First-principles data

RbKNbF6 [P-31c] / r2SCAN / average QTAIM atomic volume of Rb: 27.4 Å3 / average QTAIM atomic volume of K: 20.5 Å3 / average QTAIM atomic volume of Nb: 10.9 Å3 / average QTAIM atomic volume of F: 18.1 Å3
Li5Ta6Se12 [P-31m] / r2SCAN / net spin moment: 0.0 μB/atom
K3NpSi2O8 [C2/m] / HSE06 / calculated band-gap energy: 3.1 eV
Bi2AlSe2BrCl4(010) surface [P-1], top layer half a layer of Br, then Cl / r2SCAN+rVV10 / outward shift δz of outer Br atoms with respect to mid-slab: 0.07 angstrom
HgBeS2 [Pna21] / r2SCAN / maximum Pockels coefficient r_max: 6.07 pm/V / maximum electro-optic figure of merit n³r: 106 pm/V / largest n³r divided by the dielectric constant along the field: 7.83 pm/V
NaCl-type yttrium monotelluride / r2SCAN, from the optical spectrum / ω_p,intra: 5.82 eV
Cd2In2O5 [R3m] / r2SCAN / compression modulus: 137 GPa
Ba2Ga7Ge [P-4m2] / r2SCAN / absorption cross section per particle volume (C_abs/V) for a small sphere immersed in water, 400 to 700 nm: 11 μm²/μm³ / absorption cross section per particle volume (C_abs/V) for a small sphere immersed in water, 700 to 1350 nm: 4.1 μm²/μm³